Simulation summary

r²SCAN+rVV10 gives Sn5O6 [P21/c, monoclinic] a unit-cell volume (Z = 2) of 378.4 Å³.
r²SCAN+rVV10 gives LaAgSe2 [R-3m] a cell volume (hexagonal axes, Z = 3) of 307.3 Å³ and a volume per atom of 25.61 Å³.
DFT-PBEsol predicts that ZrWC2 [P-6m2] has a unit-cell volume of 44.88 Å³ and a number of formula units Z of 1.
DFT-r2SCAN gives InCsTe2 [I-4m2, tetragonal] a cell volume V (Z = 2) of 325.9 Å³.
HISS predicts that LaAl2Ca [Fm-3m, cubic] has a volume of the unit cell of 424.4 Å³, a number of formula units Z of 4 and a volume per atom of 26.53 Å³.
r²SCAN+rVV10 gives VNb2S4 [Pc, monoclinic] a unit cell volume (14 atoms) of 241.8 Å³ and a volume per atom of 17.27 Å³.
DFT-PBEsol predicts that Sn2Pb3Se3S2 [Cm, monoclinic] has a unit cell volume of 530.7 Å³ and a number of atoms in the cell of 20.
DFT-r2SCAN gives SrNi(CN)2 [R-3m] a unit cell volume (hexagonal axes) of 359.1 Å³, a number of atoms in the cell of 18 and a volume per atom of 19.95 Å³.
r²SCAN+U gives RbV2MoO8 [P-1] a unit cell volume of 204.8 Å³ and a number of atoms in the cell of 12.
optB88-vdW predicts that RuCs2ClBr5 [I4mm, tetragonal] has a cell volume of 579.8 Å³ and a number of formula units Z of 2.
DFT (LDA) predicts that Ca5As8 [C2/m] has a volume of the unit cell of 625.7 Å³ and a number of formula units Z of 2.
r²SCAN+rVV10 gives SnTl2O3 [Pnma, orthorhombic] a unit-cell volume (Z = 4) of 498.0 Å³.
r²SCAN+rVV10 gives PtNi3Te8 [C2/m, monoclinic] a conventional cell volume (Z = 2) of 558.2 Å³ and a volume per atom of 23.26 Å³.
DFT-PBEsol predicts that GeTi2C2Sn [I-4m2, tetragonal] has a unit cell volume of 201.7 Å³, a number of formula units Z of 2 and a volume per atom of 16.81 Å³.
TM predicts that Hg3CdS4 [P-43m, cubic] has a unit-cell volume of 206.1 Å³, a number of formula units Z of 1 and a volume per atom of 25.76 Å³.
DFT-r2SCAN predicts that La3Cu [Cmcm] has a cell volume V of 490.0 Å³, a number of formula units Z of 4 and a volume per atom of 30.63 Å³.
r²SCAN+rVV10 predicts that RuZnP2O7 [P21/c, monoclinic] has a unit-cell volume of 484.4 Å³ and a number of atoms in the cell of 44.
r²SCAN+rVV10 predicts that barium hexafluorophosphate [Pa-3, cubic] has a unit cell volume (60 atoms) of 822.0 Å³.
r²SCAN+rVV10 predicts that La24AcAs23 [I4/mmm] has a volume of the unit cell (Z = 2) of 2534 Å³.
GFN1-xTB (tight binding) predicts that boron monoarsenide [P63/mmc, hexagonal] has a unit-cell volume (4 atoms) of 68.49 Å³ and a volume per atom of 17.12 Å³.
MACE-MPA-0 (machine-learned potential) predicts that ZnHf2 [I4/mmm, tetragonal] has a cell volume V of 117.9 Å³, a number of atoms in the cell of 6 and a volume per atom of 19.66 Å³.
r²SCAN+rVV10 predicts that LaPTe [Pnma, orthorhombic] has a cell volume V of 327.5 Å³ and a number of atoms in the cell of 12.
DFT-r2SCAN gives Al7C [P2/m, monoclinic] a unit cell volume (Z = 10) of 1222 Å³ and a volume per atom of 15.28 Å³.
optB88-vdW predicts that dilithium oxide [Fm-3m, cubic] has a unit-cell volume of 98.75 Å³ and a number of atoms in the cell of 12.